With DFT (r2SCAN), we obtain for tetragonal MnCu₁₄Al (P4/mmm) (remark: another spin order may be lower) a net moment of 4.44 μB/formula unit. With DFT-PBE, we obtain for orthorhombic KAuS (Cmcm) a net moment of 0.00 μB/formula unit.